DFT results

r2SCAN gives AcPaPt2Ge2 (P-3m1) an electrons per atom (filled shells, Ge 4p) of 2.9 and a band centre from the Fermi level (filled shells, Ge 4p) of -3.04 eV.
r2SCAN gives BaAg2SiS4 (I222, No. 23) a hole mass (along a) of 0.40 m_e, a hole mass (along b) of 0.47 m_e and a hole mass (along c) of 0.66 m_e.
r2SCAN predicts that a (310) slab of Sr4CaO5 (I4/m, No. 87) (Sr4CaO5 termination above Sr4CaO5) has an outer atoms move out from slab middle (O) of -0.08 Å, an outer atoms move out from slab middle (Sr) of 0.00 Å and an outer atoms move out from slab middle (Ca) of -0.15 Å.
r2SCAN+U+rVV10 gives Cs3W2Cl9 (P63/mmc) a highest phonon frequency of 326 cm-1, a mean phonon frequency of 144 cm-1, a Debye temperature of the mean phonon frequency of 277 K, a widest phonon gap of 43 cm-1, a zero point energy of 26.8 meV/atom and an isochoric specific heat at 298 K of 0.305 J/(g K).
r2SCANh gives Mg2SnBeSe4 (C2/m, No. 12) a computed band gap of 0.86 eV.
OFR2 gives Ti2Al2C3 (C2/m, No. 12) a density of states within about 0.2 eV of the Fermi level of 0.344 states/eV per atom.
GFN1-xTB (tight binding) predicts that SiC (P3m1) (-2% biaxial strain in the (11-20) plane) has a hole mass (harmonic mean over directions) of 0.832 m_e, an energy relative to the unstrained cell of 13.24 meV/atom and a mean in-plane stress, positive in tension of -9.601 GPa. As measured, unstrained SiC (4H, P63mc) has a hole mass of 1 m_e (300 K).
r2SCAN+rVV10 gives KNa2SbCl6 (R3) a bulk over shear modulus of 3.22, a longitudinal sound speed of 3.44 km/s, a transverse sound speed of 1.61 km/s, a mean sound speed of 1.81 km/s, a Debye temperature of 179 K and a minimum lattice thermal conductivity of 0.41 W/(m K).